r2SCAN+rVV10 predicts that the rhombohedral ZrTl₂I₆(0001) surface (space group R3̄) has a surface semi-local DFT electron affinity (EA) of 4.27 eV and a semilocal ionisation potential IP = E_vac − E_V of 6.25 eV.
r2SCAN meta-GGA predicts that the monoclinic VLuO₄(110) surface (space group C2/m) has a surface semi-local DFT electron affinity (EA) of 3.33 eV and a semilocal ionisation potential IP = E_vac − E_V of 6.91 eV.